Calculated properties

Ag2Al2SeS3 (space group C2) by PBEsol → polycrystalline longitudinal elastic wave velocity vl 4.745 km s⁻¹, polycrystalline transverse sound velocity 2.149 km s⁻¹, elastic Debye temperature θD 259.6 K
cubic Ga₂La₆NO (space group No. 225) by PBEsol → polycrystalline longitudinal elastic wave velocity vl 4.372 km s⁻¹, polycrystalline transverse sound velocity 2.479 km s⁻¹, elastic Debye temperature θD 282.5 K
K2HfRuO6 (space group Fm-3m) by SevenNet-0 (machine-learned potential) → polycrystalline longitudinal elastic wave velocity vl 7.161 km s⁻¹, polycrystalline transverse sound velocity 3.902 km s⁻¹, elastic Debye temperature θD 550.1 K
cubic Al₄RhCo₃ (space group No. 229) by MACE-MPA-0 (machine-learned potential) → polycrystalline longitudinal elastic wave velocity vl 7.183 km s⁻¹, polycrystalline transverse sound velocity 4.091 km s⁻¹, elastic Debye temperature θD 589.0 K
tetragonal Cu₂PtFe (space group No. 99) by PBEsol → polycrystalline longitudinal elastic wave velocity vl 4.853 km s⁻¹, polycrystalline transverse sound velocity 2.494 km s⁻¹, elastic Debye temperature θD 359.4 K
monoclinic Pd₁₀TaHf (space group No. 12) by PBEsol → polycrystalline longitudinal elastic wave velocity vl 4.920 km s⁻¹, polycrystalline transverse sound velocity 2.508 km s⁻¹, elastic Debye temperature θD 339.0 K
orthorhombic SnInCu₂Pd₄ (space group No. 65) by PBEsol → polycrystalline longitudinal elastic wave velocity vl 4.683 km s⁻¹, polycrystalline transverse sound velocity 2.234 km s⁻¹, elastic Debye temperature θD 303.5 K
antiperovskite SnBa₃O (space group No. 221) by PBEsol → polycrystalline longitudinal elastic wave velocity vl 3.711 km s⁻¹, polycrystalline transverse sound velocity 2.220 km s⁻¹, elastic Debye temperature θD 230.9 K